At the r2SCAN+rVV10 level, BaCoSb2 [Cmcm] shows a states at the Fermi level per eV per atom of its element (Ba 5d) of 0.23, a states at the Fermi level per eV per atom of its element (Co 3d) of 0.93, a states at the Fermi level per eV per atom of its element (Sb 5s) of 0.029 and a states at the Fermi level per eV per atom of its element (Sb 5p) of 0.30.
At the r2SCAN with HSE06 band edges level, a H interstitial (H_i) in orthorhombic Th2O(PO4)2 (dithorium oxide phosphate) [#64] shows a transition level above valence band (+1/-1) of 4.47 eV and a transition level below conduction band (+1/-1) of 2.48 eV.
At the DFT-r2SCAN level, rock-salt indium monotelluride shows a superconducting gap of 0.53 meV, a gap spread of 28 %, a London penetration depth of 40 nm, a coherence length of 240 nm, a Sommerfeld coefficient with phonon enhancement of 3.7 mJ/(K² mol of formula units) and a states of both spins at Fermi level of 0.44 per eV per atom.
According to r2SCAN shifted to the HSE06 gap, orthorhombic K3LiAs2O7 [#20] has a refractive index at long wavelengths of 1.61, an electronic permittivity of 2.58, a refractive index at 589 nm of 1.62, a birefringence at long wavelengths of 0.012, a birefringence at 589 nm of 0.012 and a Abbe number of 56.